cubic RhCo3 in Pm-3m was studied in GGA-PBEsol, where its a-axis lattice constant equals 3.569 angstrom.
A Si_P center (site 1 of 4) in rhombohedral ordered InP0.5As0.5 in R3m (1 out of 12) was studied in r²SCAN, where its a-axis lattice constant equals 4.252 angstrom, its cell length c equals 83.32 angstrom, its mean dopant-site bond length (CN = 4) equals 2.572 angstrom and its relative change in mean atomic volume equals 0.297 %.
Within r²SCAN, orthorhombic TiNbRu3Ga in Amm2 (uniaxial [001] strain of +3%) is found to have an a-axis lattice constant of 3.100 angstrom, a unit-cell edge length b of 4.264 angstrom, a cell length c of 13.38 angstrom, a mass density of 9.644 g cm⁻³, an average distance from each atom to its closest neighbor of 2.637 angstrom and a minimum first-shell coordination distance d_min of Nb of 2.637 angstrom.
When Ni3P (I-4) is measured, a = 8.955 Å (Ni3P type, 298 K, powder XRD). nickelphosphide (trinickel phosphide) was studied in GGA-PBEsol, where its a-axis lattice constant equals 8.844 angstrom and its cell length c equals 4.319 angstrom.